TaRh6In5 in Cmmm
functional: r²SCAN
states at the Fermi level per eV per atom of its element (Ta 5d): 0.46
states at the Fermi level per eV per atom of its element (Rh 4d): 0.39
states at the Fermi level per eV per atom of its element (In 5s): 0.023
states at the Fermi level per eV per atom of its element (In 5p): 0.19

CaAu3Ga2 in C2/m
functional: r²SCAN
states at the Fermi level per eV per atom of its element (Ca 3d): 0.27
states at the Fermi level per eV per atom of its element (Au 5d): 0.085
states at the Fermi level per eV per atom of its element (Ga 4s): 0.062
states at the Fermi level per eV per atom of its element (Ga 4p): 0.47

Ca2Al3Si in R-3m
functional: r²SCAN
states at the Fermi level per eV per atom of its element (Ca 3d): 0.35
states at the Fermi level per eV per atom of its element (Al 3p): 0.30
states at the Fermi level per eV per atom of its element (Si 3p): 0.31

Ba5Sb in C2/m
functional: r²SCAN
states at the Fermi level per eV per atom of its element (Ba 5d): 0.81
states at the Fermi level per eV per atom of its element (Sb 5s): 0.016
states at the Fermi level per eV per atom of its element (Sb 5p): 0.18